{"compound": "KLa2NbO6 (potassium lanthanum niobium oxide)", "space_group": "C2/m, monoclinic", "method": "r2SCAN", "max. principal κL (300 K, BTE, r2SCAN) [W/m·K]": 4.59}
{"compound": "BaY2GeN4", "space_group": "Cmcm", "system": "at 300 K", "method": "r2SCAN", "phonon thermal conductivity [W/m·K]": 7.5, "lattice contribution to thermal conductivity in the isotopically pure limit [W/m·K]": 7.6, "phonon thermal conductivity for a grain size of 100 nm [W/m·K]": 4.7, "lattice thermal diffusivity (D_lat) [mm²/s]": 3.4, "isochoric volumetric heat capacity [MJ/(m³ K)]": 2.18, "heat-capacity-weighted anharmonic linewidth (% of frequency)": 1.7}
{"compound": "VMo3Se8", "space_group": "P-6m2", "system": "at 300 K", "method": "r2SCAN+rVV10", "median phonon mean free path for heat conduction [nm]": 110, "median group velocity of heat-carrying phonons [km s⁻¹]": 2.8, "median τph (heat carriers) [ps]": 26}
{"compound": "CsRbCd2P2", "space_group": "P-3m1", "method": "HSE06", "calculated minimum direct energy gap [eV]": 0.871}
{"compound": "CsAuSe", "space_group": "Cmcm", "method": "r2SCAN+rVV10", "upper limit of the phonon spectrum [cm-1]": 240, "maximum ωLO(Γ) [cm-1]": 240}
{"compound": "stannite-type silver zinc tin sulfide", "system": "recoil-free γ-ray resonance absorption by tin-119", "method": "r2SCAN", "isomeric shift of Sn referred to CaSnO3 or SnO2 [mm/s]": 1.42, "tin quadrupole splitting Δ [mm/s]": -0.20, "EFG Vzz (Sn) [×10²¹ V/m²]": 2.44, "EFG asymmetry parameter η at the Sn site": 0.00}
{"compound": "TaNb14Sn intermetallic", "space_group": "P4/mmm, tetragonal", "method": "HSE06", "electronic DOS in a window of about ±0.4 eV centered on the Fermi energy [states/eV per atom]": 0.900}
{"compound": "C6H11N2O4P", "space_group": "P-1", "method": "r2SCAN+rVV10", "energy above the convex hull [meV per atom]": 125, "atomisation energy per atom [eV/atom]": 4.65, "density ρ [g/cm³]": 1.60}
{"compound": "LiFePb2O6 (lithium iron lead oxide)", "space_group": "R3, rhombohedral", "method": "SevenNet-0 (machine-learned potential)", "incompressibility [GPa]": 74}
{"compound": "Ag2Ga3Al6 intermetallic", "space_group": "R-3m, rhombohedral", "method": "r2SCAN", "plasma frequency [eV]": 7.95, "Fermi velocity vF (rms) [×10⁵ m/s]": 10.5, "λ × ρ0 [×10⁻¹⁶ Ω m²]": 8.92, "minimum plasma frequency [eV]": 6.62, "maximum plasma energy ħω_p [eV]": 8.54, "product of resistivity and electron mean free path along the most favourable axis [×10⁻¹⁶ Ω m²]": 7.78}
{"compound": "CsCaNpCl6 (cesium calcium neptunium chloride)", "space_group": "P-31c, trigonal", "method": "r2SCAN+rVV10", "calculated smallest valence-to-conduction band separation at the same k-point [eV]": 1.99}
{"compound": "BaSrPt8B2 (barium strontium platinum boride)", "space_group": "P6/mmm, hexagonal", "method": "r2SCAN", "interband contribution to ε2 at 3 eV": 12, "interband contribution to ε2 at 5 eV": 5.9}
{"compound": "RbK3Mg2Ge2 (rubidium potassium magnesium germanide)", "space_group": "Pm, monoclinic", "method": "r2SCAN shifted to the HSE06 gap", "n(589 nm) at 25° from the a axis": 2.73, "refractive index at 39° from [001] at a wavelength of 589 nm": 4.22, "refractive index along the b axis at 589 nm": 3.83}
{"compound": "Zn3SiSe2F6", "space_group": "P-3m1, trigonal", "method": "rev-vdW-DF2", "E_f [eV/atom]": -1.9}
{"compound": "Bi3InMo2O12", "space_group": "C2/c", "system": "Bi vacancy, site 4e at 0 0.16 0.25", "method": "r2SCAN with HSE06 band edges", "unpaired-electron count n_unp at a net charge of +2": 1, "unpaired-electron count n_unp at a net charge of +1": 2, "unpaired-electron count n_unp at a net charge of 0": 1, "unpaired-electron count n_unp at a net charge of -1": 0.00, "unpaired-electron count n_unp at a net charge of -3": 0.00}
{"compound": "Cd4ZnTe5 (cadmium zinc telluride)", "space_group": "R3m, rhombohedral", "system": "antisite Te on the Cd sublattice, Wyckoff position 3a (0, 0, 0.2)", "method": "r2SCAN+rVV10 with HSE06 band edges", "(-/2-) level relative to the valence band maximum [eV]": 1.21, "(-/2-) level's depth below the conduction band minimum [eV]": 0.36}
{"compound": "ScHf5C6 (scandium hafnium carbide)", "space_group": "C2/m, monoclinic", "method": "r2SCAN", "worst-axis ρ0λ [×10⁻¹⁶ Ω m²]": 18.2}
{"compound": "Yb(OH)2Cl", "space_group": "P21/m", "method": "r2SCAN+rVV10", "incompressibility [GPa]": 63}
{"compound": "Au3Cd intermetallic", "space_group": "I4/mmm, tetragonal", "method": "r2SCAN", "L*": 87, "colour parameter a*": 4, "CIELAB b*": 14, "CIE 1976 a,b chroma": 14}
{"compound": "PZO (PbZrO3)", "space_group": "Cm, monoclinic", "method": "r2SCAN", "energy above the convex hull [meV per atom]": 38, "atomisation energy per atom [eV/atom]": 6.11, "density ρ [g/cm³]": 7.89, "energy of formation including the spin-orbit interaction [eV/atom]": -2.645, "experimental value": "PbZrO3 (Pbam): density 8.3 g/cm³"}
{"compound": "osmium disilicide (OsSi2)", "space_group": "C2/m, monoclinic", "system": "CB electrons", "method": "r2SCAN + SOC", "remark": "The undoped crystal's own electrons and holes change the coefficient by 10 μV/K or more up to 10²⁰ per cm³ at 300 K, up to 10²⁰ at 600 K and up to 10²¹ at 900 K, and the second set's often at heavier doping and lower temperature too. Those values, of which some even have their sign reversed, hang on the overlap, and on giving electrons and holes the same relaxation time. HSE06 gives these bands a gap of 0.24 eV", "(S²σ/τ)_max at room temperature [×10¹⁰ W/(m K² s)]": 5.0, "(S²σ/τ)_max at T = 600 K [×10¹⁰ W/(m K² s)]": 15, "(S²σ/τ)_max at T = 900 K [×10¹⁰ W/(m K² s)]": 19}
{"compound": "Sr2FeO3 (strontium iron oxide)", "space_group": "Immm, orthorhombic", "method": "HSE06", "calculated smallest valence-to-conduction band separation at the same k-point [eV]": 2.78}
{"compound": "BiIn2S4", "space_group": "Imma", "system": "holes", "method": "HSE06 + SOC", "600 K Seebeck coefficient when doped to 1e+18 carriers per cubic centimeter [μV K⁻¹]": -8, "600 K Seebeck coefficient when doped to 1e+19 carriers per cubic centimeter [μV K⁻¹]": -8, "600 K Seebeck coefficient when doped to 1e+20 carriers per cubic centimeter [μV K⁻¹]": -8, "600 K Seebeck coefficient when doped to 1e+21 carriers per cubic centimeter [μV K⁻¹]": -9}
{"compound": "Na14Cd2O9 (sodium cadmium oxide)", "space_group": "P-3, trigonal", "method": "r2SCAN", "root-mean-square displacement of Na along one axis at 0 K [Å]": 0.064, "root-mean-square displacement of Cd along one axis at 0 K [Å]": 0.039, "root-mean-square displacement of O along one axis at 0 K [Å]": 0.063}